Task: estimate the r²SCAN result for quadruple perovskite SrCu3Ru4O12.
Answer: energy above hull 0.0 meV/atom, cohesive energy 4.92 eV/atom, states at Fermi level 0.31 per eV per atom, unenhanced Sommerfeld coefficient 14.6 mJ/(mol K²) and density 7.04 g/cm³

Task: estimate the r²SCAN result for monoclinic InAl2P2Bi [No. 8].
Answer: lowest optical phonon at the zone centre (negative if imaginary) 58.07 cm⁻¹, mean linear thermal expansion coefficient at 300 K 4.275 10⁻⁶/K, mean Grüneisen parameter at 300 K 0.585, heat capacity at constant pressure at 300 K 133.08 J/(mol K) and entropy at 298.15 K 181.08 J/(mol K)

Task: estimate the r²SCAN result for tetragonal In6SnBi [No. 123].
Answer: cohesive energy 2.44 eV/atom, states at Fermi level 0.44 per eV per atom, unenhanced Sommerfeld coefficient 8.32 mJ/(mol K²), density 7.70 g/cm³ and formation energy with spin-orbit coupling 0.051 eV/atom

Q: What does r²SCAN give for cubic Sc3MgN [No. 221]?
A: The isochoric heat capacity (50 K) is 14.0 J/(mol K), the isochoric heat capacity (100 K) is 53.0 J/(mol K), the isochoric heat capacity (200 K) is 95.0 J/(mol K), the isochoric heat capacity (298 K) is 109.5 J/(mol K), the isochoric heat capacity (600 K) is 120.5 J/(mol K) and the isochoric heat capacity (1000 K) is 123.0 J/(mol K).

Q: What does r²SCAN give for CaAgIn4 [Cmcm]?
A: The energy above hull is 16 meV/atom, the cohesive energy is 2.74 eV/atom, the states at Fermi level is 0.29 per eV per atom, the unenhanced Sommerfeld coefficient is 4.08 mJ/(mol K²) and the density is 6.79 g/cm³.

Q: What does PBEsol+DMFT give for the (010) surface of ZrCoSi [P21/m] (3.8 Å film)?
A: The electronic heat capacity coefficient γ is 3.546 mJ/(mol K²).

Q: What does r²SCAN give for rhombohedral BaSr2Au [No. 160]?
A: The energy above hull is 23 meV/atom, the cohesive energy is 2.69 eV/atom, the states at Fermi level is 0.12 per eV per atom, the unenhanced Sommerfeld coefficient is 1.12 mJ/(mol K²) and the density is 4.36 g/cm³.

Task: estimate the PBEsol+DMFT result for SrRuCoAs2 [I-4m2].
Answer: electronic heat capacity coefficient γ 5.775 mJ/(mol K²)

Task: estimate the r²SCAN result for tetragonal RhZn8 [No. 139].
Answer: energy above hull 55 meV/atom, cohesive energy 2.06 eV/atom, states at Fermi level 0.25 per eV per atom, unenhanced Sommerfeld coefficient 5.22 mJ/(mol K²) and density 8.40 g/cm³

Task: estimate the r²SCAN result for orthorhombic La2IrPdGe4 [No. 38].
Answer: energy above hull 2 meV/atom, cohesive energy 5.21 eV/atom, states at Fermi level 0.48 per eV per atom, unenhanced Sommerfeld coefficient 9.12 mJ/(mol K²), density 8.57 g/cm³ and formation energy with spin-orbit coupling -0.885 eV/atom

Task: estimate the PET-OMat, harmonic, at constant volume, on a structure that the potential relaxed and DFT didn't result for NiTi2V2N3 [Cmcm].
Answer: harmonic heat capacity at 298 K by a learned potential 154.4 J/(mol K)

Q: What does PBEsol+DMFT give for tetragonal NiAl4Si [No. 123]?
A: The electronic heat capacity coefficient γ is 4.722 mJ/(mol K²).

Q: What does r²SCAN give for La4CS3 [P2/c]?
A: The energy above hull is 4 meV/atom, the cohesive energy is 5.93 eV/atom, the states at Fermi level is 0.39 per eV per atom, the unenhanced Sommerfeld coefficient is 7.28 mJ/(mol K²) and the density is 5.58 g/cm³.

Q: What does r²SCAN give for orthorhombic Ba4Au3Al [No. 25]?
A: The energy above hull is 57 meV/atom, the cohesive energy is 3.37 eV/atom, the states at Fermi level is 0.61 per eV per atom, the unenhanced Sommerfeld coefficient is 11.52 mJ/(mol K²), the density is 6.95 g/cm³ and the formation energy with spin-orbit coupling is -0.619 eV/atom.

Task: estimate the r²SCAN result for amorphous N18Si5W77 (remark: a learned potential made the glass; some cells are partly ordered).
Answer: states at Fermi level 0.52 per eV per atom and bare Sommerfeld coefficient 1.4 ×10⁻⁴ k_B/K per atom

Q: What does r²SCAN give for Mg3Ni2Ge2 [Pbcm]?
A: The energy above hull is 8 meV/atom, the cohesive energy is 3.52 eV/atom, the states at Fermi level is 0.28 per eV per atom, the unenhanced Sommerfeld coefficient is 4.55 mJ/(mol K²) and the density is 4.94 g/cm³.

Q: What does r²SCAN give for PrPS [Pnma]?
A: The isochoric heat capacity (50 K) is 15.9 J/(mol K), the isochoric heat capacity (100 K) is 39.9 J/(mol K), the isochoric heat capacity (200 K) is 61.2 J/(mol K), the isochoric heat capacity (298 K) is 68.1 J/(mol K), the isochoric heat capacity (600 K) is 72.9 J/(mol K) and the isochoric heat capacity (1000 K) is 74.1 J/(mol K).

Task: estimate the PBEsol+DMFT result for tetragonal TiTaNb2N4 [No. 99] (remark: doubtful: differences from other cells or methods may come from unequal k-meshes, smearings or other settings).
Answer: electronic heat capacity coefficient γ 9.144 mJ/(mol K²)

Q: What does r2SCAN, quasi-harmonic to first order, at constant pressure, with the electrons' part, if any give for cubic Tm3Au3Sb4 [No. 220]?
A: The heat capacity at constant pressure at 300 K by r2SCAN is 250 J/(mol K).

Q: What does r2SCAN, harmonic, at constant volume give for rhombohedral MgSiO3 (magnesium metasilicate) [No. 155]?
A: The harmonic heat capacity at 298 K by r2SCAN is 78.5 J/(mol K).
Experiment gives MgSiO3 (phase not stated) a heat capacity of 19.45 cal/(mol K) (298.15 K).

Task: estimate the r2SCAN+rVV10 result for tetragonal Cu2ZnGeTe4 [No. 121].
Answer: heat capacity at constant pressure at 300 K 194.4 J/(mol K) and specific heat at 300 K 0.250 J/(g K)

Q: What does r2SCAN+rVV10 give for rhombohedral CaYAsSe [No. 160]?
A: The isochoric heat capacity (50 K) is 28.8 J/(mol K), the isochoric heat capacity (100 K) is 67.2 J/(mol K), the isochoric heat capacity (200 K) is 89.6 J/(mol K), the isochoric heat capacity (298 K) is 94.8 J/(mol K), the isochoric heat capacity (600 K) is 98.4 J/(mol K) and the isochoric heat capacity (1000 K) is 99.2 J/(mol K).

Q: What does r²SCAN give for tetragonal NaAlGe [No. 129]?
A: The isochoric heat capacity (50 K) is 18.9 J/(mol K), the isochoric heat capacity (100 K) is 45.0 J/(mol K), the isochoric heat capacity (200 K) is 64.2 J/(mol K), the isochoric heat capacity (298 K) is 69.6 J/(mol K), the isochoric heat capacity (600 K) is 73.5 J/(mol K) and the isochoric heat capacity (1000 K) is 74.4 J/(mol K).

Task: estimate the r²SCAN result for tetragonal CaYSi4 [No. 119].
Answer: energy above hull 43 meV/atom, cohesive energy 4.64 eV/atom, states at Fermi level 0.32 per eV per atom, unenhanced Sommerfeld coefficient 4.50 mJ/(mol K²) and density 3.34 g/cm³

Task: estimate the r²SCAN result for monoclinic ScNi3Zn9 [No. 12].
Answer: energy above hull 1 meV/atom, cohesive energy 2.67 eV/atom, states at Fermi level 0.38 per eV per atom, unenhanced Sommerfeld coefficient 11.8 mJ/(mol K²) and density 7.58 g/cm³

Task: estimate the r²SCAN result for tetragonal BaNiN [No. 123].
Answer: cohesive energy 4.41 eV/atom, states at Fermi level 0.40 per eV per atom, unenhanced Sommerfeld coefficient 2.82 mJ/(mol K²) and density 5.97 g/cm³

Q: What does r²SCAN give for orthorhombic Hf2ZrCo3 [No. 65]?
A: The energy above hull is 2 meV/atom, the cohesive energy is 5.81 eV/atom, the states at Fermi level is 0.43 per eV per atom, the unenhanced Sommerfeld coefficient is 6.06 mJ/(mol K²), the density is 10.73 g/cm³ and the formation energy with spin-orbit coupling is -0.385 eV/atom.

Q: What does r²SCAN give for orthorhombic Sc2SnSe [No. 59]?
A: The energy above hull is 68 meV/atom, the cohesive energy is 4.68 eV/atom, the states at Fermi level is 0.26 per eV per atom, the unenhanced Sommerfeld coefficient is 2.48 mJ/(mol K²), the density is 5.20 g/cm³ and the formation energy with spin-orbit coupling is -1.224 eV/atom.

Q: What does PBEsol+DMFT give for hexagonal ZrCrAlC [No. 187]?
A: The electronic heat capacity coefficient γ is 12.424 mJ/(mol K²).

Task: estimate the PBEsol+DMFT result for rhombohedral Mg2NiGaO6 [No. 146] (on the lattice of Mg2PtGaO6).
Answer: electronic heat capacity coefficient γ 9.61 mJ/(mol K²)

Task: estimate the r²SCAN result for hexagonal Mg2Tl [No. 189].
Answer: energy above hull 0.0 meV/atom, cohesive energy 1.90 eV/atom, states at Fermi level 0.34 per eV per atom, unenhanced Sommerfeld coefficient 2.40 mJ/(mol K²), density 6.08 g/cm³ and formation energy with spin-orbit coupling -0.100 eV/atom
Experimentally, Mg2Tl (Fe2P type, P-62m) has a density of 6.05 g/cm³ (powder, X-ray density).

Task: estimate the PBEsol+DMFT result for a tetragonal MgNi2Si2(100) slab [No. 139] (5.7 Å film).
Answer: electronic heat capacity coefficient γ 6.155 mJ/(mol K²)